Calculated properties

Formula  Symmetry  Theory  Remark  B/G ratio  Speed of sound (longitudinal) [km s⁻¹]  Transverse elastic wave velocity v_t [km s⁻¹]  Mean acoustic wave velocity [km s⁻¹]  Debye temp. [K]  Minimum phonon thermal conductivity [W m⁻¹ K⁻¹]
Ba3SrMg4F16  Cm  r²SCAN  -  1.91  5.01  2.78  3.10  381  1.0
InNi9Sb2  P4/mmm, #123  r²SCAN  metallic, and in good metals electrons carry most of the heat  2.17  5.52  2.95  3.29  422  1.2
BiPdSbO6  P-31c  r²SCAN  -  2.29  5.66  2.97  3.33  419  1.2
Zn8Ir4La  I4/mmm, #139  r²SCAN  metallic, and in good metals electrons carry most of the heat  2.48  4.36  2.23  2.50  297  0.78